Calculated properties

Task: estimate the the Boltzmann equation for a metal (r²SCAN, scaled by Ziman's formula, with PBEsol's spin-orbit correction) result for KBaCu2Sb2 (Pnnm).
Answer: phonon-limited resistivity at 77 K by Ziman's formula in r2SCAN, with any correction for spin-orbit coupling 3.86 μΩ cm

Q: What does the Boltzmann equation for a metal (r²SCAN, scaled by Ziman's formula, with PBEsol's spin-orbit correction) give for TaW (Cmmm)?
A: The phonon-limited resistivity at 77 K by Ziman's formula in r2SCAN, with any correction for spin-orbit coupling is 1.24 μΩ cm.

Task: estimate the the Boltzmann equation for a metal (r²SCAN, scaled by Ziman's formula, with PBEsol's spin-orbit correction) result for AcHgIn (C2/m, #12).
Answer: phonon-limited resistivity at 77 K by Ziman's formula in r2SCAN, with any correction for spin-orbit coupling 16.47 μΩ cm